| compound | symmetry | method | volume of the conventional unit cell [Å³] | number of atoms in the cell |
|---|---|---|---|---|
| La6Mg5Ga | Cmmm | DFT-r2SCAN | 733.4 | 24 |